formula & space group & system & lab value & method & remark & result \\
\hline
UBC (uranium boron carbide) & Cmcm, no. 63 & - & - & r2SCAN & - & crystallographic density Dx 11.88 g/cm³; formation energy with respect to competing phases -42 meV per atom; cohesive energy Ec 6.95 eV atom⁻¹; DOS at the Fermi level 0.73 per eV per atom \\
K₂TlVSe₄ (potassium thallium vanadium selenide) & I4̄2m, no. 121 & (001) facet, 7.6 Å film & - & PBEsol & - & surface energy γ 0.20 J m⁻² \\
Ti-V-Co compound Ti₂VCo₃ & P4/mmm, no. 123 & - & - & r2SCAN & - & E_f -0.32 eV atom⁻¹ \\
Mg-Cu compound MgCu & Pm3̄m, no. 221 & - & - & r2SCAN & - & average Bader charge of Mg 1.55 e; average Bader charge of Cu -1.55 e \\
TiMnCsOF₅ & Imma, no. 74 & - & - & r2SCAN+U & - & dNN(Ti–O) 1.85 angstrom; dNN(Ti–F) 1.94 angstrom; dNN(Mn–F) 2.07 angstrom; dNN(Cs–F) 3.14 angstrom \\
TlCuS₂O₈ & P3̄, no. 147 & - & - & r2SCAN+U & - & volume magnetization μ0M 0.14 T \\
Ti-Ni-Cu-Al compound TiNiCu₄Al₂ & Pmmm, no. 47 & -1% biaxial strain in the (010) plane & - & HSE06 & - & calculated electronic band gap 0.00 eV \\
Al₂Ca₃Ge₃O₁₂ & Ia3̄d, no. 230 & - & density 4.37 g/cm³ (garnet, powder, buoyancy in n-octane) & r2SCAN & - & G-modulus 93.9 GPa; Young's modulus (Y) 234 GPa; Poisson's ratio σ 0.25; crystallographic density Dx 4.36 g/cm³; hydrostatic bulk modulus 155 GPa; universal anisotropy 0.00 \\
Ca₃La₂Si₄ (calcium lanthanum silicide) & Pnma, no. 62 & - & - & r2SCAN & - & E above hull 0.0 meV per atom; cohesive energy Ec 4.37 eV atom⁻¹; crystallographic density Dx 3.59 g/cm³ \\
Ba₂MgZnAs₄ (barium magnesium zinc arsenide) & I4̄m2, no. 119 & - & - & r2SCAN+rVV10 & has imaginary modes & minimum phonon frequency (negative if imaginary) -265 cm^-1 \\
AgCuS (copper silver sulfide) & Cmcm, no. 63 & p-type transport & - & r2SCAN+SOC & The undoped crystal's own electrons and holes change the coefficient by 10 μV/K or more up to 10¹⁹ per cm³ at 600 K and up to 10²⁰ at 900 K, and the second set's often at heavier doping and lower temperature too. Those values, of which some even have their sign reversed, hang on the gap, and on giving electrons and holes the same relaxation time. r2SCAN usually makes a gap too narrow. HSE06 gives these bands a gap of 1.03 eV & highest power factor normalised by the relaxation time at room temperature 8.4 ×10¹⁰ W/(m K² s) \\
Ni-Bi compound NiBi₂ & Pnma, no. 62 & - & - & r2SCAN+rVV10 & - & resistivity × MFP, worst axis 34.3 ×10⁻¹⁶ Ω m² \\
Ga₀.₉₆₉B₀.₀₃₁P & F4̄3m, no. 216 & disordered solid solution & - & HSE06 & - & band gap from the valence band maximum to the conduction band edge at L 2.52 eV \\
Ta-Al-Ga compound Ta₆AlGa & P4̄m2, no. 115 & - & - & SevenNet-0 (machine-learned potential) & - & bulk modulus K 187 GPa \\
NiH₁₀P₄O₁₆ & P1̄, no. 2 & - & - & r2SCAN+U+rVV10 & - & E above hull 0.0 meV per atom; crystallographic density Dx 2.60 g/cm³ \\
Hf-Ti-W compound HfTiW₁₄ & Cmmm, no. 65 & - & - & r2SCAN & - & colour parameter L* 80; CIE a* 1; color parameter b* 3; chroma in the CIE L*a*b* colour space 3 \\
CaCu₂S₂ (calcium copper sulfide) & P3̄m1, no. 164 & - & - & phonons at Γ and the response to a field (r2SCAN+rVV10) & - & εs (AMSET input) 12.1; effective energy of the polar optical phonons 38 meV \\
Sr₂SnF₈ (strontium tin fluoride) & C2/m, no. 12 & - & - & r2SCAN & has imaginary modes; without LO-TO splitting & maximum zone-center phonon frequency (no LO-TO splitting) 614 cm^-1 \\
stannite-type CdCu₂GeTe₄ & - & -0.8% uniaxial strain along [001] & - & PET-OMat-S+D3(BJ) (machine-learned potential) & - & softest optical mode frequency at q = 0 (negative if unstable) 30.66 cm^-1 \\
Ag₂CdO₄ (silver cadmium oxide) & I4₁/a, no. 88 & Agᵢ & - & r2SCAN with HSE06 band edges & further charges may be stable & no. of unpaired e⁻ (charge +2) 1; no. of unpaired e⁻ (charge +1) 0.00; no. of unpaired e⁻ (charge 0) 1 \\
Hf₄CN₃ & P3̄m1, no. 164 & - & - & r2SCAN & - & mean atomic volume 11.9 Å^3/atom \\
GeAs₂O₇ & P1̄, no. 2 & at 600 K & - & r2SCAN & - & median speed of heat-carrying phonons along the lowest-κ direction 1.7 km s⁻¹; median phonon lifetime (heat-carrying modes, minimum-κ direction) 5.3 ps \\
FeTi₂O₁₀P₂ & P2₁/c, no. 14 & at 300 K & - & r2SCAN+U & - & frequency at 50% cumulative lattice thermal conductivity 72 cm^-1; frequency at 90% cumulative lattice thermal conductivity 277 cm^-1 \\
largely disordered Pb in contact with ZrO₂, with 7 interfacial O atoms per nm² & - & - & - & r2SCAN with HSE06 band edges & a learned potential made the glass; doubtful & hole injection barrier 3.113 eV \\
InSn₂Br₅ (indium tin bromide) & I4/mcm, no. 140 & p-type transport & - & r2SCAN+SOC & - & Seebeck coefficient S at T = 600 K and doping concentration 1e+18 cm⁻³ 717 μV/K; Seebeck coefficient S at T = 600 K and doping concentration 1e+19 cm⁻³ 519 μV/K; Seebeck coefficient S at T = 600 K and doping concentration 1e+20 cm⁻³ 320 μV/K; Seebeck coefficient S at T = 600 K and doping concentration 1e+21 cm⁻³ 124 μV/K \\
ScTlSnBr₆ (scandium thallium tin bromide) & P312, no. 149 & - & - & LDA & doubtful: it includes the strain energy of another functional's geometry & E_f -1.45 eV atom⁻¹ \\
SnCdAgCuSe₄ & I4̄, no. 82 & - & - & PET-OMat-S (machine-learned potential) & - & E_f -0.36 eV atom⁻¹ \\
ZrPd2In & P4/mmm & (110) surface, 7.2 Å film & - & vdW-DF3-opt2 & - & DOS near EF (about ±0.2 eV) 0.766 states/eV per atom \\
Ti-Mo-Ga compound Ti₄MoGa & P4/mcc, no. 124 & - & - & HSE06 & - & calculated electronic band gap 0.00 eV \\
Ba-Au-In compound BaAuIn₃ & I4mm, no. 107 & - & - & r2SCAN & - & elastic constant C11 86.0 GPa; elastic constant C12 21.1 GPa; elastic constant C13 44.7 GPa; elastic constant C33 80.0 GPa; elastic constant C44 28.8 GPa; elastic constant C66 22.7 GPa \\
Li₄InF₇ (lithium indium fluoride) & F4̄3m, no. 216 & - & - & r2SCAN & - & average electron effective mass 0.74 mₑ \\
Fe-Pd-Pt compound Fe₃Pd₂Pt₂ & C2/m, no. 12 & - & - & r2SCAN & - & occupation n_3d per Fe atom 6.5; mean energy of the filled iron 3d states measured from the Fermi level -3.31 eV; occupation n_4d per Pd atom 9.3; mean energy of the filled palladium 4d states measured from the Fermi level -3.08 eV; occupation n_5d per Pt atom 9.1; mean energy of the filled platinum 5d states measured from the Fermi level -3.58 eV \\